We ran r²SCAN on Pd5Co3 (P4/mmm) and found that its d ln μ/d ln V of the magnetic moment μ is 0.10 and its hydrostatic bulk modulus is 178 GPa. We ran r2SCAN+U on Cr2Sr2O7 (P-1) and found that its DOS effective mass m_d* of the conduction band is 8.2 m_0, its effective density of states in the conduction band at room temperature is 5.9e+20 cm^-3, its splitting between the lowest CB and the next like-spin CB is 0.00 eV, its absolute energy difference between the majority- and minority-spin conduction band edges is 0.83 eV, its effective mass of holes is 14 m_0 and its hole density-of-states effective mass is 6.9 m_0. We ran r2SCAN with HSE06 band edges on Se_Zn in Zn2SeS (P3m1) (site 1b at 1/3 2/3 0.48, in the growth that favours it most) (remark: further charges may be stable) and found that its defect formation energy E^f for a mid-gap Fermi level is 2.12 eV. When Co3FeSi2 (C2/m) is calculated with r²SCAN, the magnetic moment is 0.97 μB/atom. We ran r²SCAN on Ga2Mn2YC (P4/mmm) and found that its electric field gradient V_zz at Ga is 0.15 ×10²¹ V/m², its EFG asymmetry (Ga) is 0.00, its absolute value of eQV_zz/h at the gallium nucleus is 0.600 MHz, its highest-frequency Ga NQR line is 0.300 MHz, its electric field gradient V_zz at C is 2.93 ×10²¹ V/m² and its EFG asymmetry (C) is 0.00. We ran PBEsol on dimanganese nitride (P63/mmc) and found that its V/N is 8.5 Å3/atom. When MnCsC3N3 (Fm-3m) is calculated with WC, the calculated electronic band gap is 0.00 eV. When Zn12Sc (I4/mmm) is calculated with r²SCAN, the temperature coefficient of resistivity at room temperature is 0.35 % per K, the 77 K resistivity is 2.0 uOhm cm, the 8 nm wire resistivity at room temperature along the best of three axes is 16 uOhm cm, the current-weighted carrier mean free path ℓ (300 K) is 15 nm, the Drude lifetime τ_D at room temperature is 14 fs and the carrier thermal conductivity at room temperature according to the Wiedemann–Franz law is 69 W/(m·K).